Calculated properties

Crystal; Case; Method; Remark; Formation energy E^f[X^q] at q = 0 [eV]; Formation energy E^f[X^q] at q = -1 [eV]; Formation energy E^f[X^q] at q = -2 [eV]; Formation energy E^f[X^q] at q = -3 [eV]
amorphous TiO2; Ag substituting for Ti, averaged over sites, EF = E_VBM, chemical potentials from fcc Ag and ω-phase Ti; DFT (r2SCAN); "the same calculation in HSE06 failed its lab check; a learned potential made the glass"; 11.05; 11.88; 13.11; 14.57